Computed values

| formula | symmetry | theory | result |
|---|---|---|---|
| CuIn₂PSe₂ | I4̄m2, No. 119 | r2SCAN+rVV10 | shear modulus 26.0 GPa; Young's modulus 69.1 GPa; Poisson ratio 0.33; density 5.41 g/cm³; hydrostatic bulk modulus 66.5 GPa; universal anisotropy index 0.89 |
| Hf₂NbIn | Cmcm, No. 63 | r2SCAN | shear modulus 51 GPa; Young's modulus 134 GPa |
| Er₂SnS₅ | Imm2, No. 44 | r2SCAN | shear modulus 25 GPa; Young's modulus 63 GPa |
| La₈Ni₂C | C2/m, No. 12 | r2SCAN | shear modulus 13.0 GPa; Young's modulus 32.7 GPa; Poisson ratio 0.26; density 6.18 g/cm³; hydrostatic bulk modulus 21.1 GPa; universal anisotropy index 0.93 |
| Sc2GeSe | I41/amd | r2SCAN | shear modulus 55 GPa; Young's modulus 134 GPa |
| CsKSb | R3̄m, No. 166 | r2SCAN+rVV10 | shear modulus 7 GPa; Young's modulus 18 GPa |
| Ba2Ca3Rh2 | C2/m | r2SCAN | shear modulus 11.7 GPa; Young's modulus 29.9 GPa; Poisson ratio 0.28; density 4.36 g/cm³; hydrostatic bulk modulus 21.6 GPa; universal anisotropy index 0.64 |